Calculated properties

Q: What does r2SCAN meta-GGA give for orthorhombic GdCuO<sub>3</sub> in Pnma (at a temperature of 300 K)?
A: The cutoff frequency for 50% of the phonon heat transport in 100 nm grains is 83 1/cm and the cutoff frequency for 90% of the phonon heat transport in 100 nm grains is 254 1/cm.

Q: What does r2SCAN meta-GGA give for YCrS3 in Pnma (at 600 K)?
A: The cutoff frequency for 50% of the phonon heat transport in 100 nm grains is 74 1/cm and the cutoff frequency for 90% of the phonon heat transport in 100 nm grains is 245 1/cm.

Q: What does r2SCAN meta-GGA give for trigonal Sr<sub>3</sub>Mg<sub>2</sub>Cu<sub>2</sub>P<sub>4</sub> in P-3m1 (at a temperature of 600 K)?
A: The cutoff frequency for 50% of the phonon heat transport in 100 nm grains is 78 1/cm and the cutoff frequency for 90% of the phonon heat transport in 100 nm grains is 199 1/cm.

Task: estimate the r2SCAN meta-GGA result for trigonal Sc<sub>2</sub>In<sub>4</sub>O<sub>9</sub> in P-3c1 (at a temperature of 300 K).
Answer: cutoff frequency for 50% of the phonon heat transport in 100 nm grains 77 1/cm and cutoff frequency for 90% of the phonon heat transport in 100 nm grains 171 1/cm

Q: What does r2SCAN meta-GGA give for CdBeS2 in Pna21 (at 600 K)?
A: The cutoff frequency for 50% of the phonon heat transport in 100 nm grains is 48 1/cm and the cutoff frequency for 90% of the phonon heat transport in 100 nm grains is 210 1/cm.

Task: estimate the r2SCAN meta-GGA result for monoclinic Sr<sub>2</sub>CdUO<sub>6</sub> in P2<sub>1</sub>/c (at a temperature of 300 K).
Answer: cutoff frequency for 50% of the phonon heat transport in 100 nm grains 57 1/cm and cutoff frequency for 90% of the phonon heat transport in 100 nm grains 453 1/cm

Q: What does r2SCAN meta-GGA give for wurtzite BP in P6<sub>3</sub>mc (at a temperature of 600 K)?
A: The cutoff frequency for 50% of the phonon heat transport in 100 nm grains is 266 1/cm and the cutoff frequency for 90% of the phonon heat transport in 100 nm grains is 391 1/cm.

Task: estimate the r2SCAN meta-GGA result for Ag2CdSiTeS3 in Cm (at 300 K).
Answer: cutoff frequency for 50% of the phonon heat transport in 100 nm grains 26 1/cm and cutoff frequency for 90% of the phonon heat transport in 100 nm grains 94 1/cm